HgZnBe2Te4 (I-4) by G0W0 with spin-orbit coupling => calculated band gap 2.20 eV
B2CTe (I-42d) by DFT-r2SCAN => electron effective mass m* 0.26 m0
Bi3InSn2Se8 (C2/m) by HSE06 with spin–orbit coupling => σ3/τ (undoped, 300 K) 0.094 ×10¹⁸ per Ω m s, σ3/τ (undoped, 600 K) 0.36 ×10¹⁸ per Ω m s, σ3/τ (undoped, 900 K) 0.59 ×10¹⁸ per Ω m s
YAu8Al2 (C2/m) by DFT-r2SCAN => elastic shear modulus 20.3 GPa, Young modulus 57.6 GPa, negative ratio of transverse to axial strain 0.42, volumetric mass density 14.3 g/cm3, modulus of hydrostatic compression 115 GPa
SrCoGe3 (I4mm) by DFT-r2SCAN => CIELAB lightness L* 77, a* 0.00, CIELAB b* (+ yellow, − blue) -1, chroma (C*ab) 1
InAl2GaAs2Sb2 (Pm) by PET-OMAD-S (machine-learned potential) => heat of formation -0.20 eV per atom
ZrTi2SSe5 (Cm) by TM (remark: doubtful: it includes the strain energy of another functional's geometry) => heat of formation -1.28 eV per atom
NaFeGeO4 (Pnma) by DFT-r2SCAN => bulk modulus 142 GPa
HfPdNiAl (P-3m1), Pd(Hf)^×, 32-atom cell, from the pure elements by r2SCAN+SOC (remark: doubtful: it includes the strain energy of another functional's geometry) => formation energy 2.00 eV
KPbB5O9 (P21/c) by DFT-r2SCAN => E_above_hull 0.0 meV per atom, cohesive energy (E_coh) 6.21 eV per atom, volumetric mass density 3.80 g/cm3, E_form (SOC) -2.432 eV per atom
Na3La9Gd4Ru4I20 (P1) by DFT-r2SCAN => total magnetic moment per atom 0.00 μB per atom
film of Ca3GeO(110) on MoSe2(0001) by r2SCAN+rVV10 with HSE06 band edges => band offset VBM(Ca3GeO) − VBM(MoSe2) 1.17 eV, band offset CBM(Ca3GeO) − CBM(MoSe2) 0.380 eV
(100)-oriented Ba2PtHfO6 surface (Fm-3m), top layer Ba2O2, then PtHfO4, from the bulk band edges by DFT-r2SCAN => surface EA 0.78 eV
C12H24CuN10O8 (P-1) by r2SCAN+rVV10 => elastic shear modulus 7.1 GPa, Young modulus 19.6 GPa, negative ratio of transverse to axial strain 0.37, volumetric mass density 1.72 g/cm3, modulus of hydrostatic compression 17.4 GPa, elastic anisotropy (universal index) 13
alpha-quartz SiO2 (P3221) by DFT-PBEsol => volumetric mass density 2.59 g/cm3 [experiment: density 2.65 g/cm³ (α-quartz (low quartz))]
Li6WN4 (P42/nmc), free holes by HSE06 with spin–orbit coupling => thermoelectric power (TEP) at 300 K with doping of 1e+18 per cubic centimetre 592 μV/K, thermoelectric power (TEP) at 300 K with doping of 1e+19 per cubic centimetre 395 μV/K, thermoelectric power (TEP) at 300 K with doping of 1e+20 per cubic centimetre 208 μV/K, thermoelectric power (TEP) at 300 K with doping of 1e+21 per cubic centimetre 89 μV/K
Ag8AuSc7(SeO4)16 (C2/m) by DFT-HSE06 => calculated band gap in the presence of spin-orbit coupling 1.60 eV
ZnAl7 (Fm-3m) by DFT-r2SCAN => Vzz(Zn) 0.00 ×10²¹ V/m²
Na2TcBr6 (P21/c) by r2SCAN+rVV10 => Néel temperature 6.3 K, mean-field transition temperature TMF 18 K, ΘCW -52 K
(001)-oriented BaMg2Au surface (Cmcm), 12.6 Å film by r2SCAN+SOC (remark: doubtful: it includes the strain energy of another functional's geometry) => surface energy 0.69 J/m2
C13H14CdCl2N2 (P2/c) by r2SCAN+rVV10 => stiffness coefficient c46 -1.5 GPa
TiRhPtCu (Pmmm) by DFT-r2SCAN => Ti 3d projected DOS at the Fermi level (states/eV per Ti atom) 0.36, Rh 4d projected DOS at the Fermi level (states/eV per Rh atom) 0.094, Pt 5d projected DOS at the Fermi level (states/eV per Pt atom) 0.063, Cu 3d projected DOS at the Fermi level (states/eV per Cu atom) 0.048
FrMn2O4 (P-1) by r2SCAN+U => electron effective mass m* 2.00 m0
FeRh4CuIn2 (P4/mmm) by DFT-r2SCAN => elastic shear modulus 72.3 GPa, Young modulus 192 GPa, negative ratio of transverse to axial strain 0.33, volumetric mass density 10.7 g/cm3, modulus of hydrostatic compression 189 GPa, elastic anisotropy (universal index) 0.75